DFT results

PET-MAD-S 1.6 (machine-learned potential) gives B3 beryllium telluride ((110) plane strained biaxially by +3.6%) a strain-induced change in total energy of 22.09 meV atom⁻¹ and a mean biaxial stress (tension positive) of 4.123 GPa.
As measured, unstrained Si (phase not stated) has an electron mass of 0.19 m_e (smallest effective mass). vdW-DF-C09 predicts that open-framework elemental silicon (Si24) (under uniaxial strain of -3.6% in the [010] direction) (remark: doubtful: the gap is so narrow that the bands may be inverted) has an average electron effective mass of 0.33 m_e.
PBE predicts that the (11-20) surface of AgAl [P-6m2] (8.9 Å film) has an average nearest-neighbour interatomic distance of 2.710 Å, a vertical distance between the film's topmost and bottommost nuclei of 7.180 Å and a minimum interatomic distance of 2.670 Å.
VASP (PBEsol with hybrid band edges) gives SnSe, doped with 10^19.68 cm⁻³ Tl, grown at 400 °C with anion share 1 (remark: in holes, at the solubility limit) a log₁₀(doping limit/cm⁻³) of 20.25.
PBE+D3(BJ) gives a sheet of Bi2Sb4Te9 [C2/m] (number of layers: 1) an E_vac − E_CBM of 4.22 eV.
r2SCAN+rVV10 predicts that RbBiSnSe3 [R3m] has a ρ_calc of 5.93 g/cm^3 and a cohesive energy (E_coh) of 3.23 eV/atom.
r2SCAN+rVV10 gives RbCuCl2 [C2/m] a net magnetic moment μ of 0.00 μB/atom.
r2SCAN+U predicts that TlBa2UO6 [Fm-3m] has a ρ_calc of 8.15 g/cm^3.
r2SCAN predicts that Na2NiP2O7 [P-1] (element: Na) has an avg. E_bind of Na in the lattice of 4.38 eV/atom, an average potential vs. Na metal for complete Na removal of 4.38 V, a relative volume increase over the lattice with all sodium extracted of 16.4 %, a ΔE vs. competing phases (all Na extracted) of 110 meV atom⁻¹ and an energy per unit mass of cathode active material vs. Na of 843 Wh/kg.
r2SCAN predicts that RbGeH3 (rubidium germyl) [P2_1/m] has a ρ_calc of 2.83 g/cm^3, an energy relative to the most stable decomposition products of -36 meV atom⁻¹ and a cohesive energy (E_coh) of 2.52 eV/atom.
PBE gives a sheet of WMoSe4 (+1% in-plane biaxial strain) a computed direct gap E_g,dir of 1.375 eV.
r2SCAN+rVV10 predicts that Zr2SbN [P6_3/mmc] has a net magnetic moment μ of 0.00 μB/atom.
r2SCAN predicts that Mn4TlAs3 [P4/mmm] has a maximum local moment m_max of 3.95 Bohr magnetons, a saturation magnetization of 0.00 T and a ferromagnetic stabilization energy relative to the lowest competing magnetic order of -350 meV per magnetic atom.
HSE06 predicts that SrAl2S4 (strontium thioaluminate) [Cccm] has a computed E_g of 5.00 eV.
r2SCAN+U predicts that BaCo4TiO7 [F-43m] has a computed E_g of 1.91 eV.
PBEsol predicts that Hf3Re [Immm] (wavelength: 800, thickness: 10) has a smallest eigenvalue of the plasma frequency tensor of 4.24 eV, a R(800 nm) of 56 %, a LSPR quality factor −ε′/ε″ (λ = 800 nm) of 0.00, a color coordinate L* of 76, an a* of -1 and a b* of -2.